* MgNbO3 (R-3, no. 148): DFT (r2SCAN) mass per unit volume 4.96 g cm⁻³, energy relative to the most stable decomposition products 100 meV/atom, cohesion energy 6.15 eV/atom
* Ti4MoB2HSe (I4/mcm, no. 140): DFT (PBEsol) mass per unit volume 6.27 g cm⁻³, density of states at the Fermi energy 0.28 per eV per atom
* Nb2BN (Cmcm): DFT (r2SCAN) mass per unit volume 7.92 g cm⁻³, energy relative to the most stable decomposition products 33 meV/atom, cohesion energy 7.02 eV/atom, density of states at the Fermi energy 0.27 per eV per atom; vs experiment: density = 7.85 g/cm³ (orthorhombic, powder, X-ray density, nitrogen-deficient Nb2BN(1-x), X-ray diffraction)
* ordered In0.8Ga0.2 (I4/m, no. 87): r²SCAN+rVV10 mass per unit volume 7.27 g cm⁻³, cohesion energy 2.67 eV/atom, density of states at the Fermi energy 0.39 per eV per atom
* Ru5CoPd3Pt (Pmm2, no. 25): DFT (PBEsol) mass per unit volume 13.18 g cm⁻³, average nearest-neighbor distance 2.588 Å, unit-cell parameter a 2.667 Å, unit-cell parameter b 3.826 Å, length of lattice vector c 13.32 Å, Ru-site bond length averaged over the 12 nearest neighbours 2.679 Å
* SrLaFe3O7 (P2_1, no. 4): r²SCAN+U mass per unit volume 4.75 g cm⁻³, energy relative to the most stable decomposition products 42 meV/atom
* NiSeS (P3m1, no. 156): r²SCAN+rVV10 mass per unit volume 5.63 g cm⁻³, energy relative to the most stable decomposition products 63 meV/atom, cohesion energy 3.90 eV/atom, density of states at the Fermi energy 0.42 per eV per atom
* MgVRuIr (F-43m, no. 216): DFT (r2SCAN) mass per unit volume 11.07 g cm⁻³, energy relative to the most stable decomposition products -8 meV/atom, cohesion energy 5.40 eV/atom, density of states at the Fermi energy 0.09 per eV per atom
* a-Co68Si20B12 (at.%): DFT (r2SCAN) (remark: a learned potential made the glass) mass density ρm 7.632 g cm⁻³, mean coordination 12.2, mean bond length 2.440 Å, ΔEf -0.113 eV/atom
* Zr2S3 (C2/m, no. 12): DFT (r2SCAN) mass per unit volume 4.51 g cm⁻³, energy relative to the most stable decomposition products -12 meV/atom, cohesion energy 5.92 eV/atom, density of states at the Fermi energy 0.47 per eV per atom; vs experiment: Zr2S3 (phase not stated): density = 4.29 g/cm³
* AgZrO(AsO4) (C2/c, no. 15): DFT (r2SCAN) mass per unit volume 5.24 g cm⁻³
* Co4GaGe3 (R3, no. 146): DFT (r2SCAN) mass per unit volume 8.87 g cm⁻³, energy relative to the most stable decomposition products 39 meV/atom, cohesion energy 4.26 eV/atom, density of states at the Fermi energy 0.19 per eV per atom
* SrRuHgH6 (R3m, no. 160): hybrid DFT (HSE06) mass per unit volume 6.394 g cm⁻³, average nearest-neighbor distance 1.840 Å, unit-cell parameter a 5.003 Å, length of lattice vector c 14.21 Å, Hg-site bond length averaged over the 9 nearest neighbours 2.462 Å
* EuPtTiTe5 (Cmmm): DFT (r2SCAN) mass per unit volume 6.29 g cm⁻³, energy relative to the most stable decomposition products 303 meV/atom, cohesion energy 3.65 eV/atom, density of states at the Fermi energy 0.63 per eV per atom
* SrAs2S4 (P1, no. 1): r²SCAN+rVV10 mass per unit volume 3.41 g cm⁻³, energy relative to the most stable decomposition products 63 meV/atom, cohesion energy 3.70 eV/atom
* Sc3Pt2In3 (Cmcm, no. 63): DFT (r2SCAN) mass per unit volume 8.64 g cm⁻³, energy relative to the most stable decomposition products 158 meV/atom, cohesion energy 4.63 eV/atom, density of states at the Fermi energy 0.54 per eV per atom